Calculated properties

InPbGaF₆ in P312 was studied in PET-MAD-S 1.6 (machine-learned potential), where its formation energy equals -2.51 eV per atom.
ScAg₆Zn₅ in Cmmm was studied in r2SCAN meta-GGA, where its states at the Fermi level per eV per atom of its element (Sc 3d) equals 1.05, its states at the Fermi level per eV per atom of its element (Ag 4d) equals 0.044 and its states at the Fermi level per eV per atom of its element (Zn 3d) equals 0.005.